Formula & Symmetry & Theory & Result \\
\hline
La₂MoO₆ & P2₁2₁2₁ & DFT-r2SCAN & volume of the unit cell (Z = 8) 1081 Å³ \\
ZrMn5Ga7 & Imm2 & DFT-r2SCAN & conventional cell volume (Z = 2) 390.5 Å³ \\
Tl₃Fe₂Br₈ & P1 & r2SCAN+U+rVV10 & cell volume 430.4 Å³; number of formula units Z 1 \\
Zn₄Al₃GaAs₄O₄ & P1 & DFT-r2SCAN & volume of the unit cell 263.4 Å³; number of formula units Z 1; volume per atom 16.46 Å³ \\